Simulation summary

- orthorhombic Zr4PtCu (Cmmm): DFT (r2SCAN) interband part of Im ε(ω) at a photon energy of 0.5 eV 80, interband part of Im ε(ω) at a photon energy of 0.75 eV 58, interband part of Im ε(ω) at a photon energy of 1 eV 44, interband part of Im ε(ω) at a photon energy of 1.25 eV 35, interband part of Im ε(ω) at a photon energy of 1.5 eV 29, interband part of Im ε(ω) at a photon energy of 2 eV 28
- tetragonal Ca2MgPd5Zn2 (P4/mbm): DFT (r2SCAN) interband part of Im ε(ω) at a photon energy of 3 eV 7.0, interband part of Im ε(ω) at a photon energy of 5 eV 4.8
- rhombohedral CaScMg2Au4 (R-3m): DFT (r2SCAN) interband part of Im ε(ω) at a photon energy of 0.5 eV 118, interband part of Im ε(ω) at a photon energy of 0.75 eV 53, interband part of Im ε(ω) at a photon energy of 1 eV 26, interband part of Im ε(ω) at a photon energy of 1.25 eV 13, interband part of Im ε(ω) at a photon energy of 1.5 eV 8.4, interband part of Im ε(ω) at a photon energy of 2 eV 6.8
- SrCo2P4 (I4/mmm): DFT (r2SCAN) interband part of Im ε(ω) at a photon energy of 3 eV 13, interband part of Im ε(ω) at a photon energy of 5 eV 6.4
- tetragonal SrCu2GeP (I4mm): DFT (r2SCAN) interband part of Im ε(ω) at a photon energy of 0.5 eV 9.1, interband part of Im ε(ω) at a photon energy of 0.75 eV 6.6, interband part of Im ε(ω) at a photon energy of 1 eV 6.3, interband part of Im ε(ω) at a photon energy of 1.25 eV 6.6, interband part of Im ε(ω) at a photon energy of 1.5 eV 17, interband part of Im ε(ω) at a photon energy of 2 eV 14
- trigonal BiPd2Se3 (P-3m1): DFT (r2SCAN) interband part of Im ε(ω) at a photon energy of 0.5 eV 65, interband part of Im ε(ω) at a photon energy of 0.75 eV 42, interband part of Im ε(ω) at a photon energy of 1 eV 38, interband part of Im ε(ω) at a photon energy of 1.25 eV 36, interband part of Im ε(ω) at a photon energy of 1.5 eV 30, interband part of Im ε(ω) at a photon energy of 2 eV 20
- tetragonal MoNiIr2 (I4/mmm): DFT (r2SCAN) interband part of Im ε(ω) at a photon energy of 3 eV 40, interband part of Im ε(ω) at a photon energy of 5 eV 8.1
- tetragonal YSc2ZrSb2 (I4mm): DFT (r2SCAN) interband part of Im ε(ω) at a photon energy of 3 eV 14, interband part of Im ε(ω) at a photon energy of 5 eV 11
- TiTa3Ir4 (P4/mmm): DFT (r2SCAN) interband part of Im ε(ω) at a photon energy of 3 eV 27, interband part of Im ε(ω) at a photon energy of 5 eV 15
- orthorhombic Sr3Zn2Al9 (Immm): DFT (r2SCAN) interband part of Im ε(ω) at a photon energy of 0.5 eV 95, interband part of Im ε(ω) at a photon energy of 0.75 eV 52, interband part of Im ε(ω) at a photon energy of 1 eV 36, interband part of Im ε(ω) at a photon energy of 1.25 eV 29, interband part of Im ε(ω) at a photon energy of 1.5 eV 26, interband part of Im ε(ω) at a photon energy of 2 eV 28
- Bi2O2(BO3) (Cmc21): DFT (r2SCAN) interband part of Im ε(ω) at a photon energy of 3 eV 0.94, interband part of Im ε(ω) at a photon energy of 5 eV 3.5
- rhombohedral LaNi3 (R-3m): DFT (r2SCAN) interband part of Im ε(ω) at a photon energy of 3 eV 13, interband part of Im ε(ω) at a photon energy of 5 eV 5.5
- orthorhombic CaYZn4 (Immm): DFT (r2SCAN) interband part of Im ε(ω) at a photon energy of 3 eV 4.2, interband part of Im ε(ω) at a photon energy of 5 eV 7.5
- orthorhombic Y2ZrIr2 (Immm): DFT (r2SCAN) interband part of Im ε(ω) at a photon energy of 3 eV 13, interband part of Im ε(ω) at a photon energy of 5 eV 7.7
- LaTi2Ir2 (I4/mmm): DFT (r2SCAN) interband part of Im ε(ω) at a photon energy of 3 eV 15, interband part of Im ε(ω) at a photon energy of 5 eV 13
- tetragonal CuAu4Al3 (I4/mmm): DFT (r2SCAN) interband part of Im ε(ω) at a photon energy of 3 eV 9.0, interband part of Im ε(ω) at a photon energy of 5 eV 3.3
- tetragonal HfTiCu (P4/mmm): DFT (r2SCAN) interband part of Im ε(ω) at a photon energy of 3 eV 12, interband part of Im ε(ω) at a photon energy of 5 eV 10
- rhombohedral YPd4ZnAl2 (R-3m): DFT (r2SCAN) interband part of Im ε(ω) at a photon energy of 0.5 eV 92, interband part of Im ε(ω) at a photon energy of 0.75 eV 69, interband part of Im ε(ω) at a photon energy of 1 eV 32, interband part of Im ε(ω) at a photon energy of 1.25 eV 23, interband part of Im ε(ω) at a photon energy of 1.5 eV 18, interband part of Im ε(ω) at a photon energy of 2 eV 8.4
- tetragonal NbMo7 (P4/mmm): DFT (r2SCAN) interband part of Im ε(ω) at a photon energy of 0.5 eV 49, interband part of Im ε(ω) at a photon energy of 0.75 eV 26, interband part of Im ε(ω) at a photon energy of 1 eV 25, interband part of Im ε(ω) at a photon energy of 1.25 eV 27, interband part of Im ε(ω) at a photon energy of 1.5 eV 32, interband part of Im ε(ω) at a photon energy of 2 eV 29
- tetragonal SrCu6Sn2 (P4/mmm): DFT (r2SCAN) interband part of Im ε(ω) at a photon energy of 3 eV 7.4, interband part of Im ε(ω) at a photon energy of 5 eV 6.0
- orthorhombic Ba2Cu3As4 (Ibam): DFT (r2SCAN) interband part of Im ε(ω) at a photon energy of 3 eV 11, interband part of Im ε(ω) at a photon energy of 5 eV 8.7
- cubic YFe5 (F-43m): DFT (r2SCAN) interband part of Im ε(ω) at a photon energy of 0.5 eV 31, interband part of Im ε(ω) at a photon energy of 0.75 eV 48, interband part of Im ε(ω) at a photon energy of 1 eV 40, interband part of Im ε(ω) at a photon energy of 1.25 eV 40, interband part of Im ε(ω) at a photon energy of 1.5 eV 39, interband part of Im ε(ω) at a photon energy of 2 eV 27
- rhombohedral Ni3Au2In2 (R-3m): DFT (r2SCAN) interband part of Im ε(ω) at a photon energy of 3 eV 12, interband part of Im ε(ω) at a photon energy of 5 eV 7.4
- monoclinic La2Au2In3 (C2/m): DFT (r2SCAN) interband part of Im ε(ω) at a photon energy of 3 eV 11, interband part of Im ε(ω) at a photon energy of 5 eV 6.6
- RhIrP (F-43m): DFT (r2SCAN) interband part of Im ε(ω) at a photon energy of 3 eV 13, interband part of Im ε(ω) at a photon energy of 5 eV 7.2
- Ca3Ga3Si (C2/m): DFT (r2SCAN) interband part of Im ε(ω) at a photon energy of 0.5 eV 39, interband part of Im ε(ω) at a photon energy of 0.75 eV 29, interband part of Im ε(ω) at a photon energy of 1 eV 25, interband part of Im ε(ω) at a photon energy of 1.25 eV 20, interband part of Im ε(ω) at a photon energy of 1.5 eV 20, interband part of Im ε(ω) at a photon energy of 2 eV 16
- tetragonal SrLaCo2Si2 (P4mm): DFT (r2SCAN) interband part of Im ε(ω) at a photon energy of 3 eV 10, interband part of Im ε(ω) at a photon energy of 5 eV 4.7
- tetragonal SrCa2Zn (P4mm): DFT (r2SCAN) interband part of Im ε(ω) at a photon energy of 0.5 eV 62, interband part of Im ε(ω) at a photon energy of 0.75 eV 28, interband part of Im ε(ω) at a photon energy of 1 eV 28, interband part of Im ε(ω) at a photon energy of 1.25 eV 20, interband part of Im ε(ω) at a photon energy of 1.5 eV 11, interband part of Im ε(ω) at a photon energy of 2 eV 4.3
- trigonal Sr2In7 (P-3m1): DFT (r2SCAN) interband part of Im ε(ω) at a photon energy of 0.5 eV 96, interband part of Im ε(ω) at a photon energy of 0.75 eV 65, interband part of Im ε(ω) at a photon energy of 1 eV 40, interband part of Im ε(ω) at a photon energy of 1.25 eV 40, interband part of Im ε(ω) at a photon energy of 1.5 eV 32, interband part of Im ε(ω) at a photon energy of 2 eV 19
- cubic Ba2PdAu (Fm-3m): DFT (r2SCAN) interband part of Im ε(ω) at a photon energy of 0.5 eV 0.22, interband part of Im ε(ω) at a photon energy of 0.75 eV 0.19, interband part of Im ε(ω) at a photon energy of 1 eV 0.19, interband part of Im ε(ω) at a photon energy of 1.25 eV 1.6, interband part of Im ε(ω) at a photon energy of 1.5 eV 4.1, interband part of Im ε(ω) at a photon energy of 2 eV 18
- cubic La4RuAg (F-43m): DFT (r2SCAN) interband part of Im ε(ω) at a photon energy of 3 eV 14, interband part of Im ε(ω) at a photon energy of 5 eV 5.8
- monoclinic SrIrZn3 (C2/m): DFT (r2SCAN) interband part of Im ε(ω) at a photon energy of 3 eV 8.6, interband part of Im ε(ω) at a photon energy of 5 eV 5.1